Calculated properties

At the DFT-PBEsol level, GaAl₂Sb₃ in Cc shows a unit cell volume of 698.2 Å³ and a number of atoms in the cell of 24.
According to DFT-HSE06, Sr₄MgS₅ in I4/mmm has a unit cell volume (Z = 2) of 516.2 Å³.
According to DFT-r2SCAN, LaFe₃N₄ in I4̄2m has a cell volume V (Z = 2) of 198.7 Å³.
At the DFT-PBE level, AgSb2Au in Cmmm shows a unit cell volume of 190.9 Å³ and a number of formula units Z of 2.
At the DFT-HSE06 level, lithium oxide in P4₂/mnm shows a conventional cell volume (6 atoms) of 55.66 Å³.
At the DFT-PBEsol level, Au3BiO6 in Cmmm shows a volume of the conventional unit cell of 273.8 Å³ and a number of atoms in the cell of 20.
According to DFT-PBE, wurtzite GaN in P63mc has a unit cell volume of 47.19 Å³, a number of formula units Z of 2 and a volume per atom of 11.80 Å³.
At the optB88-vdW level, HfTaWC₃ in C2/c shows a unit cell volume (Z = 4) of 272.5 Å³.
At the DFT-PBEsol level, Ru₃Ni in P6̄m2 shows a cell volume V (Z = 1) of 50.95 Å³ and a volume per atom of 12.74 Å³.
According to DFT-PBE, PbSnSe₂ in P4/nmm has a unit cell volume of 231.7 Å³ and a number of atoms in the cell of 8.
At the revTPSS level, Na₂Ca₂SbAs in Pmm2 shows a conventional cell volume of 169.1 Å³ and a number of formula units Z of 1.
According to r2SCAN+rVV10, Be2Sn2As3P in C2 has a unit cell volume (16 atoms) of 342.4 Å³ and a volume per atom of 21.40 Å³.